MoCr₂O₆ in #136 by r2SCAN+U -> valence-band separation Ev1 − Ev2 within the VBM spin channel 0.00 eV
URb₂GeTe₄ in #10 by r2SCAN+rVV10 -> valence-band separation Ev1 − Ev2 within the VBM spin channel 0.35 eV
Mn₃OF₅ in #12 by r2SCAN+U -> valence-band separation Ev1 − Ev2 within the VBM spin channel 0.35 eV
NiAg₂TlF₈ in #10 by r2SCAN+U -> valence-band separation Ev1 − Ev2 within the VBM spin channel 0.47 eV
manganese metasilicate (MnSiO₃) in #14 by r2SCAN+U -> valence-band separation Ev1 − Ev2 within the VBM spin channel 0.00 eV
MnK₂Te₂ in #72 by r2SCAN+rVV10 -> valence-band separation Ev1 − Ev2 within the VBM spin channel 0.01 eV
LiMnP₂O₈ in #2 by r2SCAN+U -> valence-band separation Ev1 − Ev2 within the VBM spin channel 0.00 eV
CoPdO3 in R-3 by r2SCAN+U -> valence-band separation Ev1 − Ev2 within the VBM spin channel 0.00 eV
UMgTlBr₆ in #163 by r2SCAN+U -> valence-band separation Ev1 − Ev2 within the VBM spin channel 0.00 eV, energy offset to the valence-band maximum of the other spin channel 1.78 eV
Cs2Bi2MnS5 in Pnma by r2SCAN+rVV10 -> valence-band separation Ev1 − Ev2 within the VBM spin channel 0.00 eV
CmPN2 in C2/c by DFT-r2SCAN -> valence-band separation Ev1 − Ev2 within the VBM spin channel 0.34 eV
VRa₂Cl₆ in #14 by r2SCAN+U+rVV10 -> valence-band separation Ev1 − Ev2 within the VBM spin channel 0.03 eV
RuNa₃KO₅ in #12 by DFT-r2SCAN -> valence-band separation Ev1 − Ev2 within the VBM spin channel 0.00 eV
Co₂YRbCl₈ in #12 by r2SCAN+U+rVV10 -> valence-band separation Ev1 − Ev2 within the VBM spin channel 0.00 eV
Ce2InBr8 in C2/m by r2SCAN+U -> valence-band separation Ev1 − Ev2 within the VBM spin channel 0.92 eV
W₄MgO₁₂ in #1 by r2SCAN+U -> valence-band separation Ev1 − Ev2 within the VBM spin channel 0.16 eV
KCoB4O6F3 in P21/c by r2SCAN+U -> valence-band separation Ev1 − Ev2 within the VBM spin channel 0.00 eV, energy offset to the valence-band maximum of the other spin channel 0.24 eV
BaMnS3 in Pnma by DFT-r2SCAN -> valence-band separation Ev1 − Ev2 within the VBM spin channel 0.03 eV
Rb₂O₃H in #69 by DFT-r2SCAN -> valence-band separation Ev1 − Ev2 within the VBM spin channel 0.44 eV
NiBa₂Te₄O₁₀Cl₂ in #2 by r2SCAN+U -> valence-band separation Ev1 − Ev2 within the VBM spin channel 0.13 eV
Pd₃NiCaO₈ in #166 by r2SCAN+U -> valence-band separation Ev1 − Ev2 within the VBM spin channel 0.01 eV
Sc₂Cu₂Ge₄O₁₃ in #11 by DFT-r2SCAN -> valence-band separation Ev1 − Ev2 within the VBM spin channel 0.00 eV
beta-triniobium octachloride in #166 by r2SCAN+rVV10 -> valence-band separation Ev1 − Ev2 within the VBM spin channel 0.92 eV
Th₂NBr₃ in #12 by r2SCAN+rVV10 -> valence-band separation Ev1 − Ev2 within the VBM spin channel 0.45 eV
C₂₃H₂₄Cl₂CoN₅O₂P in #1 by r2SCAN+rVV10 -> valence-band separation Ev1 − Ev2 within the VBM spin channel 0.07 eV, energy offset to the valence-band maximum of the other spin channel 0.49 eV
IrTlKF₆ in #163 by DFT-r2SCAN -> valence-band separation Ev1 − Ev2 within the VBM spin channel 0.03 eV
Cs2NaPuCl6 in I4/m by r2SCAN+rVV10 -> valence-band separation Ev1 − Ev2 within the VBM spin channel 0.23 eV, energy offset to the valence-band maximum of the other spin channel 2.59 eV
AgCrZrS4 in P2 by DFT-r2SCAN -> valence-band separation Ev1 − Ev2 within the VBM spin channel 0.23 eV
GdCa₃Sb₃ in #9 by r2SCAN+rVV10 -> valence-band separation Ev1 − Ev2 within the VBM spin channel 0.01 eV
ZrCu₂F₈ in #23 by DFT-r2SCAN -> valence-band separation Ev1 − Ev2 within the VBM spin channel 0.00 eV
MoTiAgO₆ in #1 by DFT-r2SCAN -> valence-band separation Ev1 − Ev2 within the VBM spin channel 0.36 eV
GaFeDy₃Se₇ in #173 by DFT-r2SCAN -> valence-band separation Ev1 − Ev2 within the VBM spin channel 0.54 eV